PBE predicts that δ-Ni2Al3 (P-3m1, No. 164) has a calculated energy gap of 0.00 eV.